Computed values

When the point defect V_{Se}× (6-fold site) in Cu3KSe2 (space group C2/m) (vs. pure elements, 36 atoms/cell) is calculated with DFT-HSE06 (remark: doubtful: it includes the strain energy of another functional's geometry), the formation enthalpy is 2.60 eV. When AlNb2Sc (space group P4/mmm) is calculated with DFT-r2SCAN, the volume is 18.4 Å³/atom. When V2Nb2MgO8 (space group C2) is calculated with r²SCAN+U shifted to the HSE06 gap, the long-wavelength refractive index is 2.22, the clamped-ion dielectric permittivity ε(∞) is 4.91, the n(589 nm) is 2.64, the Δn (long-wavelength limit) is 0.372, the birefringence at 589 nm is 0.881 and the optical absorption edge at 1 μm⁻¹ (direct transitions only) is 2.21 eV. When CuI2Br4 (space group P1) is calculated with r²SCAN+rVV10, the net magnetization is 0.00 Bohr magnetons per atom.